First-principles data

With rVV10, we obtain for CO2 (space group R-3m) (remark: doubtful: two programs disagree under rVV10) a cell volume (hexagonal axes, 9 atoms) of 123.7 Å³.
Calculations on BaNiCu2 (space group R-3m) with DFT-r2SCAN yield a conventional cell volume (hexagonal axes, Z = 3) of 246.8 Å³.
With DFT-r2SCAN, we obtain for LiTaWO6 (space group R3) a volume of the unit cell (hexagonal axes, Z = 3) of 312.1 Å³.
Calculations on Al8Mg3Sr3 (space group Immm, orthorhombic) with DFT-r2SCAN yield a cell volume of 659.1 Å³, a number of atoms in the cell of 28 and a volume per atom of 23.54 Å³.